First-principles data

Sr5Al6 (P-6m2, no. 187), N interstitial (N_i) / r2SCAN / change in total magnetization of the cell upon insertion of one N atom: 0.00 μ_B